Task: estimate the HSE06 result for disodium disulfate (space group P-1, No. 2).
Answer: calculated electronic band gap 7.39 eV

Task: estimate the r2SCAN result for zirconium oxide(100) (space group Pca21, No. 29) (10.5 Å film).
Answer: calculated electronic band gap 4.00 eV
In the lab, bulk ZrO2 (phase not stated) shows a band gap of 5.8 eV.

Q: What does r2SCAN give for Rb2NaPrAs2 (space group P-4m2, No. 115) (remark: 4f levels left out)?
A: The calculated electronic band gap is 1.71 eV.

Task: estimate the PBEsol result for SnZnSe2 (space group P-4m2, No. 115).
Answer: calculated electronic band gap 0.00 eV

Q: What does HSE06 give for Cs2La3YCl14 (space group P21/m)?
A: The calculated electronic band gap is 5.80 eV.

Task: estimate the HSE06 result for BaZnTiSe4 (space group P4/nbm, No. 125).
Answer: calculated electronic band gap 2.63 eV

Q: What does SCAN give for SrAlGeH (space group P3m1, No. 156)?
A: The calculated electronic band gap is 0.82 eV.

Q: What does DD-r²SCANH with spin-orbit coupling give for thallium(I) hexafluoroarsenate (space group R-3m, No. 166)?
A: The calculated electronic band gap is 8.44 eV.

Task: estimate the HSEsol result for Cu2ZnB2S5 (space group P1, No. 1).
Answer: calculated electronic band gap 2.68 eV

Q: What does HSE06 give for Cu4AuSc5O10 (space group R-3m, No. 166)?
A: The calculated electronic band gap is 3.16 eV.

Task: estimate the r²SCAN+D4 result for (C6H4O2)(Cl2) (space group P-1, No. 2).
Answer: calculated electronic band gap 1.25 eV

Q: What does HSE06 give for RbLuBeF6 (space group P21/m, No. 11)?
A: The calculated electronic band gap is 9.82 eV.

Task: estimate the r2SCAN result for BaAuBi (space group P63/mmc).
Answer: calculated electronic band gap 0.00 eV

Q: What does HSE06 give for lithium indium double tungstate (space group C2/c, No. 15)?
A: The calculated electronic band gap is 4.62 eV.

Task: estimate the PBE0@PBE result for Li2ZrMoO6 (space group R3, No. 146).
Answer: calculated electronic band gap 5.22 eV

Task: estimate the r2SCAN result for LuCuSeS (space group P3m1, No. 156).
Answer: calculated electronic band gap 1.53 eV